Calculated properties

crystal, symmetry, system, functional, result, measured
yttrium gallium garnet, "Ia-3d, no. 230", "fluorine incorporated on the oxygen sublattice, in the growth that favours it most", r2SCAN with HSE06 band edges, charge-state +1 formation energy (EF at the VB maximum) -2.84 eV; charge-state -1 formation energy (EF at the VB maximum) 7.44 eV, -
CaMgCu4, F-43m, -, revTPSS, net magnetization 0.00 μB/atom, -
KHCl2, P21/m, on the lattice of TlHCl2, HSE06+BSE, Eb^exc of the direct-exciton ground state 1.585 eV; E_opt (first bright exciton) 5.123 eV; index of refraction n at a wavelength of 589 nm accounting for electron-hole attraction 1.708, -
FePd7 (110) surface, "Fm-3m, no. 225", "FePd3-terminated, with 4 Pd beneath", r2SCAN, work function φ 4.54 eV, -
rhombohedral bismuth telluride, -, temperature: 300, r2SCAN+rVV10, "lattice thermal conductivity along the c axis at 300 K (BTE, r2SCAN) 0.75 W m⁻¹ K⁻¹", "thermal conductivity = 0.7 W/(m K) (rhombohedral, along c, approximate value)"
In5LuRh, "P4/mmm, no. 123", -, r2SCAN, N_5d(EF) of Lu in states/(eV·Lu atom) 0.42; N_4f(EF) of Lu in states/(eV·Lu atom) 0.002; N_4d(EF) of Rh in states/(eV·Rh atom) 0.35; N_5s(EF) of In in states/(eV·In atom) 0.051; N_5p(EF) of In in states/(eV·In atom) 0.21, -
Sc3WO7, C2221, "(110) surface, ending in half a plane of O over 2 O, 2 Sc, 2 Sc, 2 O, 2 O and 2 O, from the bulk band edges", HSE06, surface ionization potential 5.02 eV, -
PtGe2Te2Se2, C2/m, -, HSE06 with spin–orbit coupling, intrinsic Seebeck coefficient at 300 K -298 μV/K; intrinsic Seebeck coefficient at 600 K -105 μV/K; intrinsic Seebeck coefficient at 900 K -47 μV/K, -
CuNi3Sb4Sr2, "P-4m2, no. 115", -, r2SCAN, E_f -0.56 eV atom⁻¹, -
B9MgN, "R-3m, no. 166", -, r2SCAN with HSE06 band edges, p-type pinning energy E_pin(p) − E_VBM -0.60 eV; EC − EF at the n-type dopability limit 0.00 eV, -
CoFeNi3, "R3m, no. 160", at 4 GPa, r2SCAN, ΔV/V -1.817 %, -
CaFe4Si6, "I-42m, no. 121", -, r2SCAN, largest sphere-integrated spin magnetic moment 0.96 Bohr magnetons; total energy of the lowest non-AM ordering minus that of the lowest AM ordering -31 meV per magnetic atom, -